According to DD-RSH-CAM, an Al self-interstitial in Ba3Al2F12 (No. 58) has an ε(3+/2+) − E_v of 8.00 eV, an E_c − ε(3+/2+) of 5.00 eV, an ε(2+/+) − E_v of 8.39 eV, an E_c − ε(2+/+) of 4.60 eV, an ε(+/0) − E_v of 10.22 eV and an E_c − ε(+/0) of 2.77 eV.
At the HSE level, a pair made of a Hf dopant on an In site and a missing In atom in c-indium oxide (remark: Hf_In–v_In(+2) can rearrange into a lower defect; the host may rearrange around Hf_In–v_In(+2); the host may rearrange around Hf_In–v_In(+1)) shows an ε(2+/+) − E_v of 0.49 eV and an E_c − ε(2+/+) of 2.11 eV.
According to HSE, a Cr dopant on a Be site in BeSiAsP (No. 24) has an ε(+/0) − E_v of 0.54 eV, an E_c − ε(+/0) of 0.99 eV, an ε(0/−) − E_v of 1.35 eV and an E_c − ε(0/−) of 0.18 eV.
At the r²SCAN with HSE06 band edges level, As on B's site in cubic BAs (F-43m) (remark: further charges may be stable) shows an ε(2+/+) − E_v of 0.74 eV, an E_c − ε(2+/+) of 1.09 eV, an ε(+/0) − E_v of 1.25 eV and an E_c − ε(+/0) of 0.58 eV.
At the r²SCAN with HSE06 band edges level, a Li dopant on a Zn site in La2ZnPtO6 (No. 14) (remark: further charges may be stable) shows an ε(0/−) − E_v of 0.43 eV and an E_c − ε(0/−) of 2.91 eV.
At the PBE0 level, a pair made of an O dopant on a N site and a missing Al atom in w-aluminum nitride shows an ε(+/0) − E_v of 1.57 eV, an ε(0/−) − E_v of 2.32 eV and an ε(−/2−) − E_v of 2.80 eV.
According to r²SCAN+rVV10 with HSE06 band edges, a missing Sn atom in Ba3SnTeS4 (No. 63) (remark: further charges may be stable) has an ε(2+/0) − E_v of 0.78 eV, an E_c − ε(2+/0) of 1.98 eV, an ε(0/2−) − E_v of 1.44 eV, an E_c − ε(0/2−) of 1.32 eV, an ε(2−/4−) − E_v of 1.70 eV and an E_c − ε(2−/4−) of 1.06 eV.
According to r²SCAN, C on O's site next to N on O's site in monoclinic ZrO2 (P21/c) (remark: C_O–N_O(+7) may not be converged; a level of C_O–N_O may be missing) has an ε(7+/5+) − E_v of -0.41 eV.
According to r²SCAN with HSE06 band edges, a F dopant on an O site in barium orthogermanate (No. 14) (4e site (0.3, 0.51, 0.07)) has an ε(+/−) − E_v of 3.82 eV and an E_c − ε(+/−) of 2.01 eV.
According to r²SCAN with HSE06 band edges, a N dopant on an O site in GeSiO4 (No. 152) (multiplicity 6, Wyckoff letter c, fractional position 0.13, 0.72, 0.79) has an ε(+/0) − E_v of 1.40 eV, an E_c − ε(+/0) of 5.11 eV, an ε(0/−) − E_v of 3.57 eV and an E_c − ε(0/−) of 2.94 eV.
At the HSE level, N in an interstitial position in a-La18.18Hf18.18O63.64 (at.%) (average over sites) (remark: this method failed its lab check; a learned potential made the glass) shows an ε(2−/3−) − E_v of 2.41 eV, an E_c − ε(2−/3−) of 2.92 eV, an ε(+/−) − E_v of 2.45 eV, an E_c − ε(+/−) of 2.88 eV, an ε(−/3−) − E_v of 2.84 eV and an E_c − ε(−/3−) of 2.49 eV.
According to HSE, a missing B atom in Lu3B5O12 (No. 53) (Wyckoff 8i, at 0.2 0.47 0.85 in direct coordinates) (remark: further charges may be stable) has an ε(2−/3−) − E_v of 2.55 eV and an E_c − ε(2−/3−) of 4.62 eV.
At the DD-RSH-CAM level, a missing Se atom in SrCuSeF (No. 129) shows an ε(2+/0) − E_v of 1.12 eV, an E_c − ε(2+/0) of 2.32 eV, an ε(0/−) − E_v of 3.10 eV, an E_c − ε(0/−) of 0.35 eV, an ε(−/2−) − E_v of 3.37 eV and an E_c − ε(−/2−) of 0.07 eV.
According to HSE, a missing Cu atom in Cu2MgSnTe4 (No. 82) (multiplicity 2, Wyckoff letter c, fractional position 0, 0.5, 0.25) has an ε(0/−) − E_v of 0.05 eV and an E_c − ε(0/−) of 0.66 eV.
According to r²SCAN with HSE06 band edges, a Co dopant on a Sn site in rutile tin dioxide (remark: further charges may be stable) has an ε(+/0) − E_v of 0.79 eV, an E_c − ε(+/0) of 2.05 eV, an ε(0/−) − E_v of 1.99 eV and an E_c − ε(0/−) of 0.85 eV.
At the r²SCAN with HSE06 band edges level, a missing B atom in Sr7Zr(BO3)6 (No. 148) shows an ε(−/3−) − E_v of 3.19 eV and an E_c − ε(−/3−) of 2.67 eV.
According to HSE, Au on Ba's site in Ba4AgAuO6 (Cmcm) (site 8g at 0.15 0.93 0.25) (remark: further charges may be stable) has an ε(0/−) − E_v of 0.58 eV, an E_c − ε(0/−) of 2.49 eV, an ε(−/3−) − E_v of 2.53 eV and an E_c − ε(−/3−) of 0.53 eV.
According to HSE, a K dopant on a Ba site in BaGeOF4 (No. 57) (remark: further charges may be stable) has an ε(0/−) − E_v of 0.76 eV and an E_c − ε(0/−) of 5.52 eV.
At the r²SCAN+rVV10 with HSE06 band edges level, In vacancy in monoclinic InSe (C2/m) (remark: further charges may be stable) shows an ε(3+/+) − E_v of 0.05 eV, an E_c − ε(3+/+) of 1.53 eV, an ε(+/0) − E_v of 0.32 eV, an E_c − ε(+/0) of 1.25 eV, an ε(0/−) − E_v of 0.36 eV and an E_c − ε(0/−) of 1.22 eV.
At the HSE level, a Hf dopant on a Bi site in BiSbTe3 (No. 10) (remark: further charges may be stable) shows an ε(+/0) − E_v of 0.64 eV and an E_c − ε(+/0) of 0.00 eV.
At the r²SCAN+rVV10 with HSE06 band edges level, an O dopant on an As site in CdInAsS (No. 160) shows an ε(+/0) − E_v of 0.91 eV and an E_c − ε(+/0) of 0.01 eV.
According to HSE, a missing Mg atom in Mg3HgSe4 (No. 215) has an ε(0/2−) − E_v of 1.30 eV and an E_c − ε(0/2−) of 1.03 eV.
At the HSE level, O on N's site in Sr3BiN (Pm-3m) shows an ε(+/0) − E_v of 0.92 eV and an E_c − ε(+/0) of 0.00 eV.
At the r²SCAN with HSE06 band edges level, a missing Sn atom in Ba6SnNb4O18 (No. 166) shows an ε(2+/+) − E_v of 0.74 eV, an E_c − ε(2+/+) of 4.02 eV, an ε(+/4−) − E_v of 1.25 eV and an E_c − ε(+/4−) of 3.52 eV.
According to HSE, a Li dopant on a Ca site in wollastonite (calcium metasilicate) (No. 2) (Wyckoff 2i, at 0.03 0.25 0.01 in direct coordinates) (remark: further charges may be stable) has an ε(0/−) − E_v of 1.03 eV and an E_c − ε(0/−) of 5.63 eV.
According to DD-RSH-CAM, a missing P atom in Ga3AlP4 (No. 215) (remark: further charges may be stable) has an ε(3+/+) − E_v of 0.30 eV, an E_c − ε(3+/+) of 2.08 eV, an ε(+/−) − E_v of 1.33 eV, an E_c − ε(+/−) of 1.05 eV, an ε(−/3−) − E_v of 2.24 eV and an E_c − ε(−/3−) of 0.14 eV.
At the HSE level, an O dopant on an As site in Ga8As7P (No. 216) (4a position with (x, y, z) = (0, 0, 0)) shows an ε(+/0) − E_v of 0.96 eV, an E_c − ε(+/0) of 0.53 eV, an ε(0/−) − E_v of 1.26 eV and an E_c − ε(0/−) of 0.23 eV.
According to HSE, antisite Al on the Sn sublattice in Al4SnO7 (No. 31) has an ε(+/0) − E_v of 3.07 eV, an E_c − ε(+/0) of 1.60 eV, an ε(0/−) − E_v of 4.32 eV and an E_c − ε(0/−) of 0.35 eV.
At the HSE level, Al on Zr's site next to Ga on Hf's site in HfZrO4 (Pc) (an ordered alloy) (remark: the host may rearrange around Al_Zr–Ga_Hf(0)) shows an ε(0/2−) − E_v of 1.39 eV and an E_c − ε(0/2−) of 4.19 eV.
According to DD-RSH-CAM, an O dopant on a F site in calcium fluoride (No. 225) has an ε(2+/+) − E_v of 3.51 eV, an E_c − ε(2+/+) of 9.83 eV, an ε(+/0) − E_v of 4.54 eV and an E_c − ε(+/0) of 8.80 eV.
According to r²SCAN with HSE06 band edges, a missing O atom in Cs5BiMo4O16 (No. 15) (on the 8f position with (x, y, z) = (0.0, 0.08, 0.58)) (remark: further charges may be stable) has an ε(2+/+) − E_v of 3.03 eV, an E_c − ε(2+/+) of 1.84 eV, an ε(+/0) − E_v of 3.48 eV and an E_c − ε(+/0) of 1.39 eV.
According to HSE, a missing Zn atom in MgZn2Se3 (No. 9) (4a position with (x, y, z) = (0.0, 0.25, 0.5)) (remark: further charges may be stable) has an ε(2+/0) − E_v of 0.58 eV, an E_c − ε(2+/0) of 2.20 eV, an ε(0/−) − E_v of 0.90 eV, an E_c − ε(0/−) of 1.89 eV, an ε(−/2−) − E_v of 1.02 eV and an E_c − ε(−/2−) of 1.76 eV.